Crystal; Symmetry; Method; Remark; Result
tetragonal Ba4Hf3VO12; P4/mmm; PBE+U; another spin order may be lower; total magnetic moment per formula unit 1.0 μB
L12 Fe3Ge; -; LAK; -; magnetic moment 8.03 μB per formula unit
orthorhombic MnThTe3; Cmcm; r²SCAN+rVV10; -; total magnetic moment per formula unit 0.00 μB
RbDyO2; R-3m; DFT (r2SCAN); 4f moments left out; net magnetic moment 0.00 μB/formula unit
rhombohedral KMn2Cd2P3; R-3m; r²SCAN+rVV10; -; M_tot 0.00 μB per formula unit
orthorhombic CaRhCrO4; P212121; PBE+U; -; M_tot 0.00 μB per formula unit
triclinic CdSn2F6; P1; DFT (r2SCAN); -; net magnetic moment 0.00 μB per formula unit
orthorhombic Tl5SrTiNbSe8; P21212; r²SCAN+rVV10; -; magnetic moment 0.00 μB per formula unit